First-principles data

Crystal; Symmetry; Case; Theory; Result
Pd₅RhSc₆; Cmmm; -; r2SCAN; "first-neighbor distance r(Sc–Rh) 2.81 angstrom; first-neighbor distance r(Sc–Pd) 2.83 angstrom"
CoHf₆Sn₂; P6̄2m; Mössbauer hyperfine parameters of 119Sn; r2SCAN; "δ(Sn) relative to CaSnO₃ or SnO₂ 1.67 mm/s; nuclear quadrupole splitting of Sn -1.29 mm/s; EFG tensor eigenvalue Vzz for Sn 15.6 ×10²¹ V/m²; Sn quadrupolar asymmetry parameter ηQ 0.00"